DFT results

When rhombohedral Br6MgV (space group R-3) is calculated with PBEsol+DMFT, the electronic heat capacity coefficient γ is 74.656 mJ/(mol K²). When a (11-20) film of RuB (about 7 Å thick, with Os for the outermost Ru) is calculated with PBEsol+DMFT, the electronic heat capacity coefficient γ is 3.496 mJ/(mol K²).